Hf5ZrCo2 in Cm, #8 by SevenNet-l3i5 (machine-learned potential) → unit cell volume 309.5 Å³, number of atoms in the cell 16
Ag2ZnO4 in Fd-3m, #227 by r²SCAN → unit cell volume 692.7 Å³, number of atoms in the cell 56